Calculated properties

* WTe2 (Pmn21), sheet, 2 layers: PBE+D3(BJ) cleaving energy 0.6 J m⁻²
* PdPtS4 (P2/m), nanosheet, 2 layers: LDA cleaving energy 0.6 J m⁻²
* Mo3S4Se2 (P1), nanosheet, 2 layers: PBE+D3(BJ) cleaving energy 0.5 J m⁻²
* Se8Sn3Zr (P-3m1), nanosheet, 1 layer: PET-OMAD-S+D3(BJ) (machine-learned potential) cleaving energy 0.6 J m⁻²
* rhombohedral Bi2Se3, nanosheet, 2 layers: r2SCAN+D3(BJ) cleaving energy 0.3 J m⁻²
* BiSbSeTe2 (P2/m), nanosheet, 2 layers: PBE+D3(BJ) cleaving energy 0.4 J m⁻²
* Ga8SSe7 (Cm), nanosheet, 2 layers: PBE+D3(BJ) (remark: doubtful) cleaving energy 0.3 J m⁻²
* Se4TaW (C2/m), nanosheet, 2 layers: PBE+D3(BJ) cleaving energy 0.6 J m⁻²
* SiC (P-6m2), sheet, 2 layers: LDA cleaving energy 0.4 J m⁻²
* GaInS2 (R3m), nanosheet, 1 layer: PBE+D3(BJ) cleaving energy 0.3 J m⁻²
* MoS2Se2W (Cm), nanosheet, 1 layer: PET-OMAD-S+D3(BJ) (machine-learned potential) cleaving energy 0.9 J m⁻²
* Hf2TiSe6 (R-3), sheet, 1 layer: PBE+D3(BJ) cleaving energy 0.5 J m⁻²
* WS2 (P63/mmc), sheet, 5 layers: PBE+D3(BJ) cleaving energy 0.6 J m⁻²
* CrSBr (Pmmn), sheet, 1 layer: LDA cleaving energy 0.2 J m⁻²
* GeP (C2/m), nanosheet, 1 layer: revPBE+D3(BJ) (remark: doubtful: it includes the strain energy of another functional's geometry) cleaving energy 1.1 J m⁻²
* Br2Cl2MnNi (C2/m), nanosheet, 2 layers: rVV10 cleaving energy 0.3 J m⁻²